SevenNet-0 (machine-learned potential) gives La5YAg4 intermetallic (space group P4/mmm, #123) a conventional cell volume of 297.0 Å³ and a number of atoms in the cell of 10.